First-principles data

Ca₃Al₂Si₃O₁₂ garnet by B3LYP => lattice parameter a 11.926 Å; vs expt.: a = 11.851 Å (garnet, 298 K, X-ray diffraction)
o-HfO₂ [Pca2₁], complex formed by a Hf monovacancy and F incorporated on the O sublattice by r²SCAN (remark: F_O–v_Hf can rearrange into a lower defect) => metastable (−/2−) thermodynamic transition level above the valence band edge 0.84 eV, metastable (2−/3−) thermodynamic transition level above the valence band edge 0.85 eV
LaMg2Pd2Ga2 [R-3m] by r²SCAN => absorption cross section per unit volume of a small sphere in water from 400 to 700 nm 25 μm²/μm³, absorption cross section per unit volume of a small sphere in water from 700 to 1350 nm 5.4 μm²/μm³
La₃CuO₆ [P2/m] by AM05 => mean atomic volume 15 Å^3/atom